First-principles data

r²SCAN gives CoRuGaSi [No. 216] a net magnetic moment μ of 0.0 μ_B/atom.